DFT results

Calculations on AlCuLa2S5 (space group Cmc21, No. 36) with r2SCAN + SOC yield a thermopower of the undoped material at 900 K assuming DOS-proportional scattering of -553 μV/K.

Calculations on CuAu-ordered GaSb0.5As0.5 (space group P-4m2, No. 115) with HSE06 + SOC yield a thermopower of the undoped material at room temperature assuming DOS-proportional scattering of -774 μV/K, a thermopower of the undoped material at 600 K assuming DOS-proportional scattering of -390 μV/K and a thermopower of the undoped material at 900 K assuming DOS-proportional scattering of -262 μV/K.

Calculations on AuCuSe4 (space group P21/m, No. 11) with HSE06 + SOC yield a thermopower of the undoped material at 600 K assuming DOS-proportional scattering of -295 μV/K and a thermopower of the undoped material at 900 K assuming DOS-proportional scattering of -216 μV/K.

Calculations on half-Heusler SnInLi with r2SCAN + SOC (remark: The undoped crystal's own electrons and holes change the coefficient by 10 μV/K or more up to 10²⁰ per cm³ at 300 K, up to 10²⁰ at 600 K and up to 10²⁰ at 900 K, and the second set's often at heavier doping and lower temperature too. Those values, of which some even have their sign reversed, hang on the overlap, and on giving electrons and holes the same relaxation time. r2SCAN can close a real gap. HSE06 gives these bands no gap) yield a thermopower of the undoped material at room temperature assuming DOS-proportional scattering of -17 μV/K, a thermopower of the undoped material at 600 K assuming DOS-proportional scattering of -16 μV/K and a thermopower of the undoped material at 900 K assuming DOS-proportional scattering of -6 μV/K.